Calculated properties

* ruthenium iridium oxide (RuIrO4) in #109: r2SCAN+D3(BJ) cell volume V (Z = 4) 250.5 Å³, volume per atom 10.44 Å³
* In3Al2AsSb4 in R3m: optB88-vdW cell volume (hexagonal axes) 984.5 Å³, number of formula units Z 3